[r2SCAN] MgZnTi2O6 in R3, rhombohedral, (0001) surface plane: E_surf = 1.0 J/m^2
[r²SCAN+rVV10] BiScSe in P4/nmm, tetragonal: 4p-projected electron count per Se site in the occupied bands = 4.7, EF-referenced center of mass of the occupied Se 4p partial DOS = -4.62 eV
[r2SCAN] TiCrCo in Amm2, orthorhombic: volume = 13 Å³/atom
[r2SCAN] Ba2Ga3Al6 in P-62m, hexagonal: absorptive part of the interband relative permittivity at 3 eV = 20, absorptive part of the interband relative permittivity at 5 eV = 4.6
[r2SCAN] CeMnNi4 in F-43m, cubic: G = 63.5 GPa, Young's modulus = 166 GPa, ν = 0.31, calculated density = 8.64 g/cm3, incompressibility K = 146 GPa, AU = 0.22
[B1WC] BaN3Cl in P2_1/m, monoclinic, neutral interstitial argon atom (Ar(i)), supercell size: 30 atoms: computed widest gap in the density of states around EF = 5.437 eV, computed E_gap (HOMO-LUMO) = 5.437 eV
[r2SCAN] AgZnIn in P4/nmm: absorptive part of the interband relative permittivity at 0.5 eV = 70, absorptive part of the interband relative permittivity at 0.75 eV = 63, absorptive part of the interband relative permittivity at 1 eV = 48, absorptive part of the interband relative permittivity at 1.25 eV = 51, absorptive part of the interband relative permittivity at 1.5 eV = 47, absorptive part of the interband relative permittivity at 2 eV = 28
[r2SCAN] arsenopyrite-type FeSbS: Fe RMS displacement per axis at 298 K = 0.055 Å, Sb RMS displacement per axis at 298 K = 0.061 Å, S RMS displacement per axis at 298 K = 0.061 Å
[GLLB-SC] In3Ga2AlP6 in Pm, monoclinic, at 6 GPa: hole eff. mass (directional harmonic avg.) = 0.387 m_e
[r²SCAN+U] InMoOF2 in P4/mmm, tetragonal: in-plane (ab) hole effective mass = 1.5 m_e, effective hole mass along the crystallographic c axis = 0.96 m_e
[r²SCAN+rVV10] Cu2Ga2TeSe3 in C2, monoclinic: total magnetic moment per atom = 0.0 μ_B/atom
[r²SCAN+rVV10 shifted to the HSE06 gap] Bi2Sn2Te2S3 in P-3m1, trigonal: refractive index in the long-wavelength limit = 4.58, optical dielectric constant = 21.0, index of refraction n for 589 nm light = 5.91, optical birefringence (λ → ∞) = 0.172, optical anisotropy Δn (589 nm) = 0.451, direct absorption onset at α = 1 μm⁻¹ = 0.88 eV
[rev-vdW-DF2] Bi2OS2 in P4/nmm: sliding energy barrier = 15.99 meV/Å^2, sliding barrier ΔE_slide (larger value if there are two inequivalent gaps) = 15.99 meV/Å^2
[r2SCAN] Ba3SiO3(PO4)(OH) in C2, monoclinic: m*h,b = 2.1 m_e, effective hole mass along the crystallographic c axis = 3.5 m_e
[r2SCAN] Sc2Pt4InAl in P-3m1: mean interband ε″ (800–2500 nm) = 33
[r2SCAN] Ba2UBe2P4 in C2/m, monoclinic: EF-referenced center of mass of the occupied P 3p partial DOS = -3.02 eV
[SCAN] zincblende MnN: volume = 9 Å³/atom
[r²SCAN+rVV10] FeH3C4PO4 in Cc, monoclinic: E_above_hull = 545 meV per atom, atomization energy per atom = 4.97 eV per atom, calculated density = 1.97 g/cm3
[r²SCAN+U and HSE06] BiCr3(BO3)4 in R32, rhombohedral: frequency of the highest polar LO mode = 1432 cm^-1
[r2SCAN] La2RhCu4Ga3 in P-4m2, tetragonal: Vzz at the La nucleus = -2.21 ×10²¹ V/m², quadrupole asymmetry parameter for lanthanum = 0.28, abs(CQ) for La = 11.0 MHz, maximum lanthanum nuclear quadrupole resonance (NQR) frequency = 2.34 MHz, Vzz at the Rh nucleus = 1.46 ×10²¹ V/m², quadrupole asymmetry parameter for rhodium = 0.00
[r2SCAN] Sc4Ru2CuGa in R-3m, rhombohedral: reflectance (λ = 450 nm) = 44 %, reflectance (λ = 550 nm) = 46 %, reflectance (λ = 633 nm) = 40 %, reflectance (λ = 650 nm) = 39 %
[optB86b-vdW] CoNiCuSn2 in P3m1, trigonal, +2% biaxial strain parallel to (11-20): N(E) within ~0.2 eV of EF = 0.598 states/eV per atom, E_strain = 7.420 meV per atom, mean in-plane stress σ∥ (positive = tensile) = 3.703 GPa
[PET-OMat-S (machine-learned potential)] ZrVSn in I4/mmm: C44 = 59.77 GPa, ν (Hill average) = 0.309
[r2SCAN] Y5Pd2Te in I4/mcm, tetragonal: reflectance (λ = 450 nm) = 38 %, reflectance (λ = 550 nm) = 48 %, reflectance (λ = 633 nm) = 54 %, reflectance (λ = 650 nm) = 55 %
[r2SCAN] BaAuAl2Sn in I4mm, tetragonal: formation energy from the elements = -0.6 eV per atom
[r2SCAN] Tl2Mg(SeO4)2·6H2O in P21/c: hole effective mass at 4 degrees from the direction perpendicular to the ab plane = 3.1 m_e, effective hole mass along a direction 4° from the a axis = 5.4 m_e, m*h,b = 6.6 m_e
[HSE06] Co3PdPt2 in Amm2, orthorhombic, antiferromagnetic order between adjacent (010) planes: computed band-gap energy = 0.0 eV
[r2SCAN] CrAgAu6 in P4/mmm, tetragonal (remark: metallic, and in good metals electrons carry most of the heat): K/G = 5.42, longitudinal speed of sound = 3.28 km s⁻¹, transverse speed of sound = 1.26 km s⁻¹, Debye sound velocity vD = 1.43 km s⁻¹, θ_Debye = 165 K, glass limit of κ_lat = 0.48 W/(m·K)
[r2SCAN] V6GeP in Pm-3, cubic: g(EF) = 0.95 per eV per atom
[r²SCAN+rVV10] Y2CBr2 in R-3m, rhombohedral, at 300 kelvin: median vg of heat-carrying phonons along the κ_max direction = 2.2 km s⁻¹, median τph (heat carriers, highest-κ direction) = 11 ps
[PBEsol, at the ground state's structure] Lu2Sn2O7 in Fd-3m: estimated depth of the Ce³⁺ 5d level below the conduction band edge = -0.72 eV
[r²SCAN+U] Cu2MgMn4(PO4)6 in P1, triclinic: E_VBM − E_VBM(opposite spin) = 0.40 eV, absolute difference between majority- and minority-spin CBM energies = 2.33 eV